Calculated properties

At the DFT-r2SCAN level, recoil-free γ-ray resonance absorption by tin-119 in Zr5Ru6Sn (Immm, orthorhombic) shows an isomer shift against CaSnO3 or SnO2 (Sn) of 1.30 mm/s, a quadrupole splitting (Sn) of -0.18 mm/s, a field gradient Vzz (Sn) of 2.12 ×10²¹ V/m² and a field gradient's asymmetry (Sn) of 0.27. According to r²SCAN+rVV10, recoil-free γ-ray resonance absorption by tin-119 in LaSnSe (I4/mmm, tetragonal) has an isomer shift against CaSnO3 or SnO2 (Sn) of 2.15 mm/s, a quadrupole splitting (Sn) of 1.84 mm/s, a field gradient Vzz (Sn) of -21.8 ×10²¹ V/m² and a field gradient's asymmetry (Sn) of 0.36. At the DFT-r2SCAN level, recoil-free γ-ray resonance absorption by tin-119 in BaIn4Sn2 (Cmmm, orthorhombic) shows an isomer shift against CaSnO3 or SnO2 (Sn) of 2.33 mm/s, a quadrupole splitting (Sn) of -0.48 mm/s, a field gradient Vzz (Sn) of 5.48 ×10²¹ V/m² and a field gradient's asymmetry (Sn) of 0.59. According to DFT-r2SCAN, recoil-free γ-ray resonance absorption by tin-119 in SrCaAgSn (F-43m, cubic) has an isomer shift against CaSnO3 or SnO2 (Sn) of 2.02 mm/s and a quadrupole splitting (Sn) of 0.00 mm/s. According to DFT-r2SCAN, recoil-free γ-ray resonance absorption by tin-119 in Ga2SnO4 (Ama2, orthorhombic) has an isomer shift against CaSnO3 or SnO2 (Sn) of 3.23 mm/s, a quadrupole splitting (Sn) of 2.24 mm/s, a field gradient Vzz (Sn) of -26.9 ×10²¹ V/m² and a field gradient's asymmetry (Sn) of 0.14. According to r²SCAN+rVV10, the 119Sn Mössbauer spectrum of AgInSnSe4 (I-4) has an isomer shift against CaSnO3 or SnO2 (Sn) of 1.64 mm/s, a quadrupole splitting (Sn) of 0.17 mm/s, a field gradient Vzz (Sn) of -2.00 ×10²¹ V/m² and a field gradient's asymmetry (Sn) of 0.00. According to r²SCAN+rVV10, recoil-free γ-ray resonance absorption by tin-119 in CaSn2Bi2 (R-3m, rhombohedral) has an isomer shift against CaSnO3 or SnO2 (Sn) of 2.79 mm/s, a quadrupole splitting (Sn) of 0.26 mm/s, a field gradient Vzz (Sn) of -3.15 ×10²¹ V/m² and a field gradient's asymmetry (Sn) of 0.00. At the r²SCAN+rVV10 level, recoil-free γ-ray resonance absorption by tin-119 in Ba2Au3SnSb4 (P-4m2, tetragonal) shows an isomer shift against CaSnO3 or SnO2 (Sn) of 2.62 mm/s, a quadrupole splitting (Sn) of 1.48 mm/s, a field gradient Vzz (Sn) of -17.9 ×10²¹ V/m² and a field gradient's asymmetry (Sn) of 0.00. According to DFT-r2SCAN, the 119Sn Mössbauer spectrum of CrPd6Sn (P4/mmm) has an isomer shift against CaSnO3 or SnO2 (Sn) of 1.64 mm/s, a quadrupole splitting (Sn) of 0.07 mm/s, a field gradient Vzz (Sn) of -0.81 ×10²¹ V/m² and a field gradient's asymmetry (Sn) of 0.00. At the DFT-r2SCAN level, recoil-free γ-ray resonance absorption by tin-119 in Pd7SnTe2 (I4/mmm, tetragonal) shows an isomer shift against CaSnO3 or SnO2 (Sn) of 1.53 mm/s, a quadrupole splitting (Sn) of 0.27 mm/s, a field gradient Vzz (Sn) of -3.20 ×10²¹ V/m² and a field gradient's asymmetry (Sn) of 0.00. According to DFT-r2SCAN, the 119Sn Mössbauer spectrum of V2Ni9Sn (P4/mmm) has an isomer shift against CaSnO3 or SnO2 (Sn) of 1.35 mm/s, a quadrupole splitting (Sn) of -0.15 mm/s, a field gradient Vzz (Sn) of 1.86 ×10²¹ V/m² and a field gradient's asymmetry (Sn) of 0.00. According to DFT-r2SCAN, recoil-free γ-ray resonance absorption by tin-119 in Zr2SnN (P63/mmc, hexagonal) has an isomer shift against CaSnO3 or SnO2 (Sn) of 2.01 mm/s, a quadrupole splitting (Sn) of 2.26 mm/s, a field gradient Vzz (Sn) of -27.3 ×10²¹ V/m² and a field gradient's asymmetry (Sn) of 0.00.